According to PET-OMat-S (machine-learned potential), NbWRu6Si4 [I4/mmm] has a unit cell volume (24 atoms) of 325.0 Å³ and a volume per atom of 13.54 Å³. At the r²SCAN level, LaSbS2F2 [Pmn21] shows a unit-cell volume of 239.0 Å³ and a number of atoms in the cell of 12. According to r²SCANh, Bi3Ge5O12(BO3)(TeO3) [P1] has a conventional cell volume (28 atoms) of 411.3 Å³ and a volume per atom of 14.69 Å³. According to SevenNet-l3i5 (machine-learned potential), Cu2AlGaS4 [I-4] has a conventional cell volume of 302.5 Å³ and a number of formula units Z of 2. At the LDA+U level, TmFe2Si2 [I4/mmm] shows a volume of the unit cell of 138.1 Å³, a number of formula units Z of 2 and a volume per atom of 13.81 Å³. According to r²SCAN, CrAl5 [R-3c] has a cell volume (hexagonal axes) of 531.4 Å³, a number of formula units Z of 6 and a volume per atom of 14.76 Å³. According to r²SCAN+rVV10, Bi4Re2O13 [P21] has a volume of the unit cell of 601.9 Å³ and a number of atoms in the cell of 38. According to GGA-PBEsol, BeZnGe2Sb3P [P1] has a cell volume of 193.7 Å³ and a number of atoms in the cell of 8. According to r²SCAN, ScIr3B2 [P-62m] has a unit cell volume (Z = 1) of 76.98 Å³ and a volume per atom of 12.83 Å³. At the vdW-DF-cx level, Y3Te4 [R3m] shows a cell volume V (hexagonal axes, 21 atoms) of 673.3 Å³. At the r²SCAN level, Tb3Fe2Ni7 [R-3m] shows a cell volume (hexagonal axes) of 521.6 Å³ and a number of formula units Z of 3. According to GGA-PBEsol, half-Heusler titanium cobalt antimonide [F-43m] has a volume of the unit cell of 196.9 Å³ and a number of atoms in the cell of 12. At the OFR2 level, RbGaH [R-3m] shows a conventional cell volume (hexagonal axes) of 412.7 Å³ and a number of atoms in the cell of 18. According to r²SCAN, CsYSe2 [P63/mmc] has a conventional cell volume (Z = 2) of 260.2 Å³ and a volume per atom of 32.53 Å³. At the r²SCAN level, YCuZn6 [R-3m] shows a volume of the unit cell (hexagonal axes, 24 atoms) of 384.0 Å³. According to r²SCAN, nickel monophosphide (NiP) [Pbca] has a volume of the conventional unit cell (Z = 8) of 200.0 Å³ and a volume per atom of 12.50 Å³.